First-principles data

Calculations on La2OsRhSi4 in Amm2 (uniaxial strain ∥ [100]: +2%) with DFT (r2SCAN) yield a distance from Os to its farthest first-shell neighbor of 2.417 angstrom and an average transverse strain of -0.618 %.